Computed values

When Ba2AgAu6 [C2] is calculated with PET-MAD, harmonic, at constant volume, on a structure that the potential relaxed and DFT didn't, the MLIP harmonic CV(298 K) is 221.4 J/(mol K).
When Fe₇Ga [Fm3̄m] is calculated with PBEsol+DMFT, the γel is 231.92 mJ/(mol K²).
We ran r2SCAN on Mn₂NiSn₃ [Cmmm] and found that its hull distance is 50 meV/atom, its cohesive energy (E_coh) is 3.55 eV/atom, its N(EF) is 0.55 per eV per atom, its bare linear specific-heat coefficient γb is 7.86 mJ/(mol K²), its mass density is 7.61 g/cm³ and its SOC-corrected formation energy is -0.065 eV/atom.
We ran r2SCAN on Ba₂PtZn₃ [Fmmm] and found that its hull distance is 46 meV/atom, its cohesive energy (E_coh) is 2.81 eV/atom, its N(EF) is 0.57 per eV per atom, its bare linear specific-heat coefficient γb is 8.10 mJ/(mol K²), its mass density is 6.82 g/cm³ and its SOC-corrected formation energy is -0.438 eV/atom.